Crystal & Symmetry & Method & Result \\
\hline
tetragonal AlPdNb & I4mm & r2SCAN & quadrupole coupling size (Pd) 0.811 MHz; highest NQR line (Pd) 0.243 MHz; field gradient Vzz (Al) -0.90 ×10²¹ V/m²; field gradient's asymmetry (Al) 0.00; quadrupole coupling size (Al) 3.19 MHz; highest NQR line (Al) 0.957 MHz \\
trigonal BiSrSbO$_6$ & P$\bar{3}$1c & r2SCAN & quadrupole coupling size (Bi) 144 MHz; highest NQR line (Bi) 24.0 MHz; field gradient Vzz (Sb) 3.47 ×10²¹ V/m²; field gradient's asymmetry (Sb) 0.00; quadrupole coupling size (Sb) 45.6 MHz; highest NQR line (Sb) 13.7 MHz \\